Computed values

At the vdW-DF3-opt2 level, ordered Zr0.5Ti0.5Si2 in P-1 (sheared by +3% between the [100] and [010] axes) shows an electronic density of states near the Fermi level (within about 0.4 eV) of 0.320 states/eV per atom.

According to rSCAN, ordered TaW0.5Mo0.5Se4 in P3m1 has an electronic density of states near the Fermi level (within about 0.4 eV) of 0.334 states/eV per atom.

According to mBEEF, Y4Bi3 in I-43d has an electronic density of states near the Fermi level (within about 0.4 eV) of 0.923 states/eV per atom.

According to r2SCAN, Hf substituting for Zr in Zr2MoB6 in P6/mmm (1 in 12) has an electronic density of states near the Fermi level (within about 0.4 eV) of 0.356 states/eV per atom.

At the mBEEF level, a neutral gallium vacancy (VGa) in Mg6CuGa2 in P-62m (27-atom simulation cell) shows an electronic density of states near the Fermi level (within about 0.4 eV) of 0.356 states/eV per atom.

According to HSE06, Hf2IrPdSi2 in P21/c has an electronic density of states near the Fermi level (within about 0.4 eV) of 0.321 states/eV per atom.

According to HISS, Ba6NiAu in P-31c (sheared by +1.5% between the [1-100] and [0001] axes) has an electronic density of states near the Fermi level (within about 0.4 eV) of 0.761 states/eV per atom.

At the HISS level, Ta3MoS6Se2 in Imm2 shows an electronic density of states near the Fermi level (within about 0.4 eV) of 0.385 states/eV per atom.

At the LDA level, Ca3Ag2Sn2As4 in P-3m1 (+1% biaxial strain in the (0001) plane) shows an electronic density of states near the Fermi level (within about 0.4 eV) of 0.157 states/eV per atom.

At the GAM level, bismuth-site silicon (SiBi) in LaAu9Bi2 in C2/m (1 in every 6 substituted) shows an electronic density of states near the Fermi level (within about 0.4 eV) of 0.716 states/eV per atom.

At the PBEsol level, Sn6S5 in C2/m shows an electronic density of states near the Fermi level (within about 0.4 eV) of 0.299 states/eV per atom.

According to vdW-DF2, CrS2 in Pa-3 has an electronic density of states near the Fermi level (within about 0.4 eV) of 0.252 states/eV per atom, a spin polarization P close to the Fermi level of -24.97 % and a maximum site-projected spin moment of 2.446 μ_B.

At the r2SCAN level, CaCu2O3 in Pmmn shows an electronic density of states near the Fermi level (within about 0.4 eV) of 0.274 states/eV per atom.

According to optB86b-vdW+SOC, FeGa2 in Pmmm has an electronic density of states near the Fermi level (within about 0.4 eV) of 0.642 states/eV per atom, a maximum site-projected spin moment of 0.860 μ_B and a largest orbital moment magnitude on any atom of 0.050 μ_B.

At the PBEsol level, Ti3Te4 in P63/m (at the lattice parameters of Sb3Te4) shows an electronic density of states near the Fermi level (within about 0.4 eV) of 1.085 states/eV per atom.

According to TM, ScVF6 in Fm-3m (remark: doubtful: the cells may be in different spin or electronic states, so their differences needn't come from the stated change) has an electronic density of states near the Fermi level (within about 0.4 eV) of 0.497 states/eV per atom.

At the r2SCAN level, ScPt3Ga3 in R-3 shows an electronic density of states near the Fermi level (within about 0.4 eV) of 0.269 states/eV per atom.

According to HSE06, Mn3NiAs in P-4m2 has an electronic density of states near the Fermi level (within about 0.4 eV) of 0.287 states/eV per atom and a maximum site-projected spin moment of 4.523 μ_B.

According to PBEsol, TiPt9Cu2 in I4/mmm (67% unlike-species pairs, I4/mmm ordering) has an electronic density of states near the Fermi level (within about 0.4 eV) of 0.908 states/eV per atom and a relative energy vs. P4/mmm ordering of 12.48 meV atom⁻¹.

According to r2SCAN, a neutral gold vacancy (VAu) in PtAuBi6 in C2/m (32-atom simulation cell) has an electronic density of states near the Fermi level (within about 0.4 eV) of 0.471 states/eV per atom.

At the LDA level, ordered Ba0.5Ca0.5Si2 in P6/mmm (m/n superlattice, m = 1, n = 1) shows an electronic density of states near the Fermi level (within about 0.4 eV) of 0.470 states/eV per atom.

According to LDA, Ti2Co8Zn3InGa2 in I4/mmm (at the lattice parameters of Ti2Rh8Zn3InGa2) has an electronic density of states near the Fermi level (within about 0.4 eV) of 0.778 states/eV per atom.

According to OFR2, La3Fe2Au2 in C2/m has an electronic density of states near the Fermi level (within about 0.4 eV) of 0.949 states/eV per atom.

According to r2SCAN, manganese-site lithium (LiMn) (3-fold site) in Mn23C6 in Fm-3m (1 in every 23 substituted) (remark: doubtful: the cell isn't fully relaxed) has an electronic density of states near the Fermi level (within about 0.4 eV) of 0.719 states/eV per atom, a spin polarization P close to the Fermi level of 3.23 %, a net spin magnetization integrated over the cell of 4.242 μ_B and a maximum site-projected spin moment of 3.554 μ_B.